First-principles data

r2SCAN+rVV10 gives RbTlAgCl3 (space group P21/m) a mean atoms-in-molecules (AIM) basin volume for Rb of 27.4 Å^3, a mean atoms-in-molecules (AIM) basin volume for Tl of 30.1 Å^3, a mean atoms-in-molecules (AIM) basin volume for Ag of 20.5 Å^3 and a mean atoms-in-molecules (AIM) basin volume for Cl of 32.0 Å^3.